Simulation summary

r²SCAN + spin-orbit coupling predicts that p-type carriers in corundum-type Mg4Nb2O9 has a thermoelectric power at room temperature and a carrier density of 1e+18 cm⁻³ of 737 uV/K, a thermoelectric power at room temperature and a carrier density of 1e+19 cm⁻³ of 539 uV/K, a thermoelectric power at room temperature and a carrier density of 1e+20 cm⁻³ of 344 uV/K and a thermoelectric power at room temperature and a carrier density of 1e+21 cm⁻³ of 167 uV/K. r2SCAN meta-GGA gives MgPt3Ga2 (P6/mmm) a Ga NQCC (absolute value) of 41.1 MHz and a highest Ga NQR frequency of 20.6 MHz. DFT-LDA predicts that monoclinic Mg2Mn2S3Te (Cm) (↑↑↓) has a magnetic moment of 0.42 μ_B/atom. r2SCAN meta-GGA gives monoclinic Ti8MoAl2 (C2/m) a worst-axis resistivity scaling figure of merit ρ0 × λ of 42.0 ×10⁻¹⁶ Ω m². r2SCAN meta-GGA gives orthorhombic KSnH (Ama2) (-1% biaxial strain parallel to (001)) a lowest zone-center optical phonon frequency (negative if imaginary) of 33.66 cm^-1. optB88-vdW gives tetragonal W3Cr5 (P4/mmm) a formation enthalpy of 0.06 eV per atom. rev-vdW-DF2 gives HfTa2Te6 (C2/m) (at 1 GPa) a density of electronic states g(E) within roughly 0.2 eV on either side of the Fermi level of 0.562 states/eV per atom. r2SCAN meta-GGA predicts that orthorhombic aluminum orthovanadate (Cmcm) has a lowest zone-center optical phonon frequency (negative if imaginary) of 189.7 cm^-1, a relative permittivity εr (electronic contribution, averaged over directions) of 3.853 and a n∞ (orientational average) of 1.963. HSE06 + spin-orbit coupling predicts that conduction electrons in monoclinic BiScO4 (P2/c) has a thermoelectric power at 600 K and a carrier density of 1e+18 cm⁻³ of -490 uV/K, a thermoelectric power at 600 K and a carrier density of 1e+19 cm⁻³ of -296 uV/K, a thermoelectric power at 600 K and a carrier density of 1e+20 cm⁻³ of -136 uV/K and a thermoelectric power at 600 K and a carrier density of 1e+21 cm⁻³ of -64 uV/K. r2SCAN meta-GGA gives V2WRh9 (P4/mmm) a V–Rh nearest-neighbor distance of 2.65 Å, a nearest-neighbour spacing d(Rh–Rh) of 2.67 Å and a W–Rh nearest-neighbor distance of 2.68 Å. r2SCAN meta-GGA predicts that tetragonal Zr3Ni2Ru (P4/mmm) has an electron occupation of the 4d subshell per zirconium atom of 3.1, a Zr 4d-band center vs. EF (occupied states) of -2.63 eV, an electron occupation of the 3d subshell per nickel atom of 8.8, a Ni 3d-band center vs. EF (occupied states) of -2.23 eV, an electron occupation of the 4d subshell per ruthenium atom of 7.4 and a Ru 4d-band center vs. EF (occupied states) of -2.84 eV. DFT (PBEsol) predicts that Pd-site Pt (Pt_Pd) in cubic Pd2P (Fm-3m) (on 1 of 16 sublattice sites) has a substitution energy E_sub of 0.15 eV.